DFT (r2SCAN) predicts that CrMgO<sub>6</sub>Pu (P2<sub>1</sub>/c, #14) has an effective electron mass m*<sub>e</sub> (∥ [10−1]) of 6.8 mₑ, a m<sub>e</sub>* (27° from a*) of 18 mₑ and an electron effective mass along b of 25 mₑ.
DFT (r2SCAN) predicts that FeNiPd6 (P4/mmm) has a d ln M/d ln V of 0.41 and a K of 178 GPa.
hybrid DFT (HSE06) predicts that the P 2p3/2 core level of InAl3P4 (P-43m) has a BE relative to the VBM of 127.40 eV.
r2SCAN+rVV10 gives a bcc Na(100)/tetragonal MoSi<sub>2</sub>(101) junction, coincidence cell 3 a work of interfacial separation of 1.57 J/m^2, a shortest nearest-neighbour distance across the interface of 2.91 Å and a ΔΦ (Na relative to MoSi<sub>2</sub>) of -2.45 eV.
DFT (r2SCAN) gives ordered Na<sub>0.5</sub>Li<sub>1.5</sub>Ge (Pnma, #62) an imaginary part of the interband dielectric function at 3 eV of 7.5 and an imaginary part of the interband dielectric function at 5 eV of 7.9.
DFT (r2SCAN) predicts that Y4Mg7Si6 (C2/m) has a ΔH<sub>f</sub> of -0.5 eV/atom.
hybrid DFT (HSE06) gives CB electrons in NdO<sub>7</sub>RbTa<sub>2</sub> (P4/mmm, #123) a (PF/τ)_max (300 K) of 5.3 ×10¹⁰ W/(m K² s), a (PF/τ)_max (600 K) of 12 ×10¹⁰ W/(m K² s) and a (PF/τ)_max (900 K) of 21 ×10¹⁰ W/(m K² s).
DFT (r2SCAN) gives Al<sub>3</sub>Ba<sub>2</sub>Zn<sub>5</sub> (P-4m2, #115) a L* (CIELAB colour) of 81, a CIELAB a* of -3, a b* (CIELAB color) of 3 and a CIELAB chroma C* of 4.